Simulation summary

PBEsol gives InBeN (P2₁/c, No. 14) a unit-cell volume of 157.8 Å³, a number of formula units Z of 4 and a volume per atom of 13.15 Å³.